DFT results

At the r²SCAN level, Cs3PoF8 (I-42m, no. 121) shows an energy above the convex hull of 0.0 meV atom⁻¹, an atomisation energy per atom of 3.54 eV atom⁻¹, a N(EF) of 0.04 per eV per atom, a band value of the electronic specific heat coefficient of 1.1 mJ/(mol K²), a ρ of 5.10 g/cc and a DFT+SOC formation energy of -2.528 eV atom⁻¹.
According to r²SCAN, Ba4LaTa10O30 (Imm2, no. 44) has an energy above the convex hull of 11 meV atom⁻¹, an atomisation energy per atom of 7.21 eV atom⁻¹, a N(EF) of 0.10 per eV per atom, a band value of the electronic specific heat coefficient of 10.8 mJ/(mol K²), a ρ of 7.97 g/cc and a DFT+SOC formation energy of -3.279 eV atom⁻¹.
At the r2SCAN+rVV10 level, Rb2KCu2Cl7 (I4/mmm, no. 139) shows an energy above the convex hull of 22 meV atom⁻¹, an atomisation energy per atom of 3.24 eV atom⁻¹, a N(EF) of 0.21 per eV per atom, a band value of the electronic specific heat coefficient of 5.9 mJ/(mol K²) and a ρ of 3.33 g/cc.
According to r²SCAN, Pd2Au (Immm) has an energy above the convex hull of 13 meV atom⁻¹, an atomisation energy per atom of 3.94 eV atom⁻¹, a N(EF) of 1.10 per eV per atom, a band value of the electronic specific heat coefficient of 7.80 mJ/(mol K²), a ρ of 14.38 g/cc and a DFT+SOC formation energy of -0.073 eV atom⁻¹.
According to r²SCAN, ScHf2Co3 (P4/mmm, no. 123) has an energy above the convex hull of 0.0 meV atom⁻¹, an atomisation energy per atom of 5.55 eV atom⁻¹, a N(EF) of 0.36 per eV per atom, a band value of the electronic specific heat coefficient of 5.04 mJ/(mol K²), a ρ of 10.13 g/cc and a DFT+SOC formation energy of -0.407 eV atom⁻¹.
According to r²SCAN, Fr2NaCaF6 (Fm-3m) has an energy above the convex hull of 65 meV atom⁻¹, a N(EF) of 1.23 per eV per atom, a band value of the electronic specific heat coefficient of 28.9 mJ/(mol K²), a ρ of 5.54 g/cc and a DFT+SOC formation energy of -2.992 eV atom⁻¹.
According to r²SCAN, YMnNi4 (Cmmm, no. 65) has an energy above the convex hull of 6 meV atom⁻¹, an atomisation energy per atom of 4.65 eV atom⁻¹, a N(EF) of 0.58 per eV per atom, a band value of the electronic specific heat coefficient of 8.22 mJ/(mol K²) and a ρ of 7.52 g/cc.
At the r²SCAN level, Mg4Ir2GaSi (P-6m2, no. 187) shows an energy above the convex hull of 17 meV atom⁻¹, an atomisation energy per atom of 4.13 eV atom⁻¹, a N(EF) of 0.49 per eV per atom, a band value of the electronic specific heat coefficient of 9.28 mJ/(mol K²), a ρ of 7.06 g/cc and a DFT+SOC formation energy of -0.550 eV atom⁻¹.
According to r²SCAN, Sc3Mg12Zr (P4/mmm, no. 123) has an energy above the convex hull of 16 meV atom⁻¹, an atomisation energy per atom of 2.41 eV atom⁻¹, a N(EF) of 0.63 per eV per atom, a band value of the electronic specific heat coefficient of 23.7 mJ/(mol K²) and a ρ of 2.38 g/cc.
According to r2SCAN+U, calcium ferrate(IV) (CaFeO3) (Imma, no. 74) has an energy above the convex hull of 9 meV atom⁻¹, a N(EF) of 0.11 per eV per atom, a band value of the electronic specific heat coefficient of 1.30 mJ/(mol K²) and a ρ of 4.46 g/cc.
At the r²SCAN level, Ca3In2 (C2/c, no. 15) shows an energy above the convex hull of 16 meV atom⁻¹, an atomisation energy per atom of 2.71 eV atom⁻¹, a N(EF) of 0.58 per eV per atom, a band value of the electronic specific heat coefficient of 6.85 mJ/(mol K²) and a ρ of 3.72 g/cc.
At the r²SCAN level, NbFeB2 (Pnma) shows an energy above the convex hull of 12 meV atom⁻¹, an atomisation energy per atom of 6.46 eV atom⁻¹, a N(EF) of 0.21 per eV per atom, a band value of the electronic specific heat coefficient of 2.00 mJ/(mol K²) and a ρ of 7.22 g/cc.
According to r²SCAN, A15 V3Sb (Pm-3n) has an energy above the convex hull of 0.0 meV atom⁻¹, an atomisation energy per atom of 4.42 eV atom⁻¹, a N(EF) of 0.42 per eV per atom, a band value of the electronic specific heat coefficient of 4.00 mJ/(mol K²), a ρ of 7.73 g/cc and a DFT+SOC formation energy of -0.276 eV atom⁻¹.
At the r²SCAN level, Rh4GeSb3 (Pm, no. 6) shows an energy above the convex hull of 11 meV atom⁻¹, an atomisation energy per atom of 4.70 eV atom⁻¹, a N(EF) of 0.38 per eV per atom, a band value of the electronic specific heat coefficient of 7.20 mJ/(mol K²), a ρ of 9.93 g/cc and a DFT+SOC formation energy of -0.528 eV atom⁻¹.
At the r²SCAN level, Ta5Rh (C2/m) shows an energy above the convex hull of 0.0 meV atom⁻¹, an atomisation energy per atom of 7.78 eV atom⁻¹, a N(EF) of 0.55 per eV per atom, a band value of the electronic specific heat coefficient of 7.80 mJ/(mol K²), a ρ of 16.22 g/cc and a DFT+SOC formation energy of -0.250 eV atom⁻¹.
At the r²SCAN level, Zr3Ru4Al (Pmmm) shows an energy above the convex hull of 16 meV atom⁻¹, an atomisation energy per atom of 6.47 eV atom⁻¹, a N(EF) of 0.28 per eV per atom, a band value of the electronic specific heat coefficient of 5.20 mJ/(mol K²) and a ρ of 8.95 g/cc.
At the r²SCAN level, La10Ge4N3 (I4/mmm, no. 139) shows an energy above the convex hull of 43 meV atom⁻¹, an atomisation energy per atom of 5.11 eV atom⁻¹, a N(EF) of 0.60 per eV per atom, a band value of the electronic specific heat coefficient of 24.0 mJ/(mol K²) and a ρ of 6.40 g/cc.
According to r²SCAN, Ac2Pt3GaSi4 (P-4m2, no. 115) has an energy above the convex hull of 0.0 meV atom⁻¹, an atomisation energy per atom of 5.56 eV atom⁻¹, a N(EF) of 0.32 per eV per atom, a band value of the electronic specific heat coefficient of 7.6 mJ/(mol K²), a ρ of 10.5 g/cc and a DFT+SOC formation energy of -0.993 eV atom⁻¹.
At the r2SCAN+rVV10 level, NbV2S6 (C2/m, no. 12) shows an energy above the convex hull of 56 meV atom⁻¹, an atomisation energy per atom of 4.98 eV atom⁻¹, a N(EF) of 0.44 per eV per atom, a band value of the electronic specific heat coefficient of 9.27 mJ/(mol K²) and a ρ of 3.76 g/cc.
At the r²SCAN level, BaLa2Mg9 (R-3m) shows an energy above the convex hull of 28 meV atom⁻¹, an atomisation energy per atom of 2.21 eV atom⁻¹, a N(EF) of 0.80 per eV per atom, a band value of the electronic specific heat coefficient of 22.6 mJ/(mol K²) and a ρ of 3.04 g/cc.
At the r²SCAN level, Ca2MgPt3Al4 (P-4m2, no. 115) shows an energy above the convex hull of 82 meV atom⁻¹, an atomisation energy per atom of 4.61 eV atom⁻¹, a N(EF) of 0.48 per eV per atom, a band value of the electronic specific heat coefficient of 11.3 mJ/(mol K²), a ρ of 6.87 g/cc and a DFT+SOC formation energy of -0.865 eV atom⁻¹.
According to r²SCAN, Y12MgNi6 (Im-3, no. 204) has an energy above the convex hull of 6 meV atom⁻¹, an atomisation energy per atom of 4.41 eV atom⁻¹, a N(EF) of 1.20 per eV per atom, a band value of the electronic specific heat coefficient of 53.6 mJ/(mol K²) and a ρ of 5.12 g/cc.
According to r²SCAN, NbFeSi (Pnma, no. 62) has an energy above the convex hull of 0.0 meV atom⁻¹, an atomisation energy per atom of 5.82 eV atom⁻¹, a N(EF) of 0.59 per eV per atom, a band value of the electronic specific heat coefficient of 4.17 mJ/(mol K²) and a ρ of 7.06 g/cc.
According to r²SCAN, Y2Au3Ga2 (C2/m, no. 12) has an energy above the convex hull of 70 meV atom⁻¹, an atomisation energy per atom of 4.22 eV atom⁻¹, a N(EF) of 0.45 per eV per atom, a band value of the electronic specific heat coefficient of 7.42 mJ/(mol K²), a ρ of 10.77 g/cc and a DFT+SOC formation energy of -0.780 eV atom⁻¹.
According to r²SCAN, ScHfCoRu (F-43m, no. 216) has an energy above the convex hull of 22 meV atom⁻¹, an atomisation energy per atom of 5.92 eV atom⁻¹, a N(EF) of 0.29 per eV per atom, a band value of the electronic specific heat coefficient of 2.76 mJ/(mol K²), a ρ of 9.88 g/cc and a DFT+SOC formation energy of -0.573 eV atom⁻¹.
At the r²SCAN level, Y8FeAg2 (C2/m) shows an energy above the convex hull of 70 meV atom⁻¹, an atomisation energy per atom of 4.00 eV atom⁻¹, a N(EF) of 0.69 per eV per atom, a band value of the electronic specific heat coefficient of 17.8 mJ/(mol K²) and a ρ of 5.39 g/cc.
According to r²SCAN, Hf3Pd12Al (P4/mmm) has an energy above the convex hull of 0.0 meV atom⁻¹, an atomisation energy per atom of 5.33 eV atom⁻¹, a N(EF) of 0.11 per eV per atom, a band value of the electronic specific heat coefficient of 4.2 mJ/(mol K²), a ρ of 12.35 g/cc and a DFT+SOC formation energy of -0.833 eV atom⁻¹.
According to r²SCAN, AgAu3Si (Amm2) has an energy above the convex hull of 110 meV atom⁻¹, an atomisation energy per atom of 3.50 eV atom⁻¹, a N(EF) of 0.29 per eV per atom, a band value of the electronic specific heat coefficient of 3.45 mJ/(mol K²), a ρ of 12.99 g/cc and a DFT+SOC formation energy of 0.057 eV atom⁻¹.
At the r²SCAN level, NbNiAs2 (Pnma, no. 62) shows an energy above the convex hull of 0.0 meV atom⁻¹, an atomisation energy per atom of 4.75 eV atom⁻¹, a N(EF) of 0.38 per eV per atom, a band value of the electronic specific heat coefficient of 3.56 mJ/(mol K²) and a ρ of 8.11 g/cc.
According to r²SCAN, ZnIn2GaSn2 (Ibam, no. 72) has an energy above the convex hull of 126 meV atom⁻¹, an atomisation energy per atom of 2.48 eV atom⁻¹, a N(EF) of 0.44 per eV per atom, a band value of the electronic specific heat coefficient of 6.24 mJ/(mol K²), a ρ of 6.78 g/cc and a DFT+SOC formation energy of 0.122 eV atom⁻¹.
At the r²SCAN level, CaLaSi4 (I-4m2) shows an energy above the convex hull of 0.0 meV atom⁻¹, an atomisation energy per atom of 4.68 eV atom⁻¹, a N(EF) of 0.31 per eV per atom, a band value of the electronic specific heat coefficient of 4.32 mJ/(mol K²) and a ρ of 3.77 g/cc.
At the r²SCAN level, Sr2NiSbN (P4/mmm, no. 123) shows an energy above the convex hull of 65 meV atom⁻¹, an atomisation energy per atom of 3.91 eV atom⁻¹, a N(EF) of 0.32 per eV per atom, a band value of the electronic specific heat coefficient of 3.80 mJ/(mol K²), a ρ of 5.36 g/cc and a DFT+SOC formation energy of -0.793 eV atom⁻¹.